First-principles data

S6O18 [R-3, #148] | G₀W₀@r2SCAN | theoretical spin-orbit-corrected G0W0 minimum direct gap 9.74 eV | theoretical Eg,dir − Eg (G0W0+SOC) 0.00 eV
Nb3Se2S4 [P3m1, #156] | HSE06 | theoretical band gap 0.00 eV
TaRu [Cmmm, #65] | r2SCAN | Ta 5d electron count per atom (filled states) 3.8 | centroid of the occupied Ta 5d PDOS (EF = 0) -3.27 eV | Ru 4d electron count per atom (filled states) 7.3 | centroid of the occupied Ru 4d PDOS (EF = 0) -3.24 eV
LaAg [Pnma] | r2SCAN | light transmittance τv of a 10 nm layer 38 % | width of the energy range where the principal components of Re ε differ in sign 0.00 eV | average interband contribution to Im(ε) in the 800–2500 nm range 45
Sr2CaBN3 [P4/mmm, #123] | MACE-MPA-0 (machine-learned potential) | VRH shear modulus G 28.56 GPa | aggregate Young's modulus Y (VRH) 76.03 GPa | elastic stiffness c11 138.9 GPa | elastic stiffness c12 38.52 GPa | elastic stiffness c13 53.36 GPa | elastic stiffness c33 107.9 GPa
BaCu4VO(PO4)4 [P4212, #90] | r2SCAN+U | E_above_hull 0.0 meV atom⁻¹ | calculated density 4.24 g/cc
Ag5(BF4)2F4 [P-1, #2] | HSE06 | theoretical direct gap Eg^dir 2.23 eV
Li4H2O2BrCl [Pm] | r2SCAN+D3(BJ)-ATM (remark: doubtful) | hole effective mass (harmonic mean over directions) 0.701 mₑ
SnO2 (100)/Zn3P2 (100) | r2SCAN+rVV10 | W_sep 1.29 J/m2 | shortest interfacial contact distance 1.70 Å | dipole-induced potential shift at the interface 0.94 eV
PbSn4S5 [I4, #79], neutral Sn-on-S antisite defect (next to 1 Pb and 5 Sn), relative to the pure elements, supercell of 30 atoms | r2SCAN (remark: doubtful: the cells may differ in a second way, such as a distortion that only some of them made, so their differences needn't come from the stated change) | defect formation energy 1.89 eV
AgAuTe [C2/m, #12], holes | r2SCAN + SOC (remark: The undoped crystal's own electrons and holes change the coefficient by 10 μV/K or more up to 10²¹ per cm³ at 300 K, up to 10²¹ at 600 K and up to 10²¹ at 900 K, and the second set's often at heavier doping and lower temperature too. Those values hang on the overlap, and on giving electrons and holes the same relaxation time. r2SCAN can close a real gap. HSE06 gives these bands no gap) | maximum power factor divided by relaxation time at 300 K 2.3 ×10¹⁰ W/(m K² s) | maximum power factor divided by relaxation time at 600 K 7.6 ×10¹⁰ W/(m K² s) | maximum power factor divided by relaxation time at 900 K 12 ×10¹⁰ W/(m K² s)
TlAg2InBr6 [R3] | r2SCAN+rVV10 shifted to the HSE06 gap | zero-frequency electronic refractive index 2.11 | ε∞ 4.44 | n at 589 nm 2.20 | birefringence in the long-wavelength limit 0.004 | birefringence at 589 nm 0.009 | Abbe number Vd 13
amorphous Y6.6O63.6Al11.9Si17.9 | r2SCAN+rVV10 (remark: a learned potential made the glass) | specific heat capacity in the harmonic approximation at 100 K 0.235 J/g·K | specific heat capacity in the harmonic approximation at 150 K 0.373 J/g·K | specific heat capacity in the harmonic approximation at 200 K 0.488 J/g·K | specific heat capacity in the harmonic approximation at 250 K 0.581 J/g·K | specific heat capacity in the harmonic approximation at 300 K 0.657 J/g·K | specific heat capacity in the harmonic approximation at 400 K 0.768 J/g·K
antiperovskite Ca3BiN [Pm-3m, #221] | HSE06 | theoretical direct gap Eg^dir 1.05 eV | theoretical band gap including spin-orbit coupling 0.63 eV
MgSi7C7 [P3m1, #156] | HSE06 | cell volume per atom 10.6 Å³ per atom
PbVF5 [I4/m] | r2SCAN+U | c-axis hole mass mh,c 27 mₑ